PET-OMat-S (machine-learned potential) predicts that ordered InSb0.75As0.25 [P-43m] has a unit cell volume (8 atoms) of 277.9 Å³. PBEsol gives Ti2Li [I4/mmm] a unit cell volume (Z = 2) of 106.6 Å³. rev-vdW-DF2 gives Ge2InSbTe5 [P3m1] a unit cell volume of 268.4 Å³ and a number of formula units Z of 1. r²SCAN+rVV10 predicts that C12H18MoS6 [P-1] has a unit cell volume (Z = 2) of 840.6 Å³. r²SCAN gives MgSb2 [Cmce] a unit cell volume (Z = 12) of 1028 Å³. PBE gives cubic cadmium fluoride a unit cell volume (12 atoms) of 164.7 Å³. r²SCAN predicts that Rb2Na2TiSe4 [C222] has a unit cell volume (18 atoms) of 622.0 Å³ and a volume per atom of 34.56 Å³. PBEsol predicts that WPtGe [Pnma] has a unit cell volume (Z = 4) of 180.2 Å³. PBE+U predicts that Cs6MnGe2O8 [P-1] has a unit cell volume of 415.3 Å³ and a number of formula units Z of 1. WC gives rocksalt zirconium carbide [Fm-3m] a unit cell volume (8 atoms) of 102.7 Å³. r²SCAN gives Ge3Pb3C2 [Pmm2] a unit cell volume of 172.5 Å³, a number of formula units Z of 1 and a volume per atom of 21.56 Å³. PBEsol gives ordered Rb0.5K0.5ZnF3 [Fm-3m] a unit cell volume (40 atoms) of 543.1 Å³. r²SCAN+rVV10 predicts that AuGaSiO5 [Pmma] has a unit cell volume of 197.3 Å³ and a number of formula units Z of 2. r²SCAN+U predicts that MnRuVO6 [P312] has a unit cell volume (Z = 1) of 93.60 Å³ and a volume per atom of 10.40 Å³. r²SCAN+rVV10 predicts that Hg2OCl [C2/c] has a unit cell volume of 709.1 Å³ and a number of formula units Z of 8. PET-OMat-S (machine-learned potential) predicts that RbSc5Se8 [C2/m] has a unit cell volume of 736.0 Å³ and a number of formula units Z of 2.